DFT results

formula, symmetry, case, theory, remark, maximum power factor divided by relaxation time at 300 K [×10¹⁰ W/(m K² s)], maximum power factor divided by relaxation time at 600 K [×10¹⁰ W/(m K² s)], maximum power factor divided by relaxation time at 900 K [×10¹⁰ W/(m K² s)]
Na2MgB4N4H20, I41/a, p-type transport, HSE06 + spin-orbit coupling, "The holes are so heavy that they may hop rather than move in bands, which the calculation assumes", 11, 14, 13
CuGaTeSe, Cc, n-type carriers, HSE06 + spin-orbit coupling, -, 5.4, 21, 43
SrCaO2, P4/mmm, p-type transport, r2SCAN + spin-orbit coupling, -, 42, 100, 140
2H-silicon carbide, -, n-type carriers, r2SCAN + spin-orbit coupling, -, 5.2, 15, 45